First-principles data

When SrBi(BO3)2 (C2/c) is calculated with r2SCAN (remark: has imaginary modes; may be too low, without LO-TO splitting), the ω_max is 1307 1/cm.
When Co2AsP (P21/m) is calculated with r2SCAN, the magnetic moment per atom is 0.16 Bohr magnetons per atom.
We ran HSE06 on Cs6Au2H3Cl (C2/m) and found that its calculated E_gap is 1.68 eV.
We ran r2SCAN on TaCo2Ni (P4/mmm) and found that its elastic modulus c11 is 398 GPa, its elastic modulus c12 is 169 GPa, its elastic modulus c13 is 191 GPa, its elastic modulus c33 is 361 GPa, its elastic modulus c44 is 178 GPa and its elastic modulus c66 is 167 GPa.
When an Al(Sn) center in alpha-PbO2-type tin(IV) oxide (Pbcn) is calculated with r²SCAN with HSE06 band edges (remark: further charges may be stable), the zero-phonon energy for electron capture at a centre of charge 0 is 1.66 eV, the lattice reorganization energy λ (e⁻ capture, initial q = 0) is 1.09 eV, the mean phonon energy Eph for capture of an electron by the 0 charge state is 54 meV, the lower bound on the electron–phonon coupling strength (Huang–Rhys S) for electron capture at defect charge 0 is 20.3 and the classical CC-diagram barrier to nonradiative electron trapping by a defect of charge 0 is 0.07 eV.
When SrCu2O3 (Cmmm) is calculated with r2SCAN, the electron density-of-states effective mass is 12 m_0, the Nc at 300 K is 1e+21 per cm³, the energy separation to the next conduction band of the same spin is 0.00 eV, the hole effective mass mh* is 1.2 m_0, the density of states effective mass of holes is 7.5 m_0 and the 300 K effective density of valence-band states NV is 5.1e+20 per cm³.
When TaMo6 (R-3) is calculated with r2SCAN, the calculated E_gap is 0.00 eV.
When AgAu6Al2 (Amm2) is calculated with r2SCAN, the mean Bader atomic volume of silver is 17.1 Å^3, the mean Bader atomic volume of gold is 22.5 Å^3 and the mean Bader atomic volume of aluminum is 6.2 Å^3.
When Rb2MgSnCl6 (Fm-3m) is calculated with r²SCAN+rVV10, the electron effective mass m* is 0.48 m_0.
We ran r²SCAN+rVV10 on LiMgGa2Br5 (Cmc21) and found that its hole effective mass along [100] is 0.65 m_0, its c-axis hole mass mh,c is 0.95 m_0 and its effective hole mass parallel to b is 2.1 m_0.
We ran GW (G0W0@r²SCAN) on SNF (P-421c) (under 3 GPa pressure) and found that its calculated E_gap is 5.64 eV.
When Rb2GeClBr3 (Immm) is calculated with BEEF-vdW, the lowest zone-center optical phonon frequency (negative if imaginary) is -132.5 1/cm.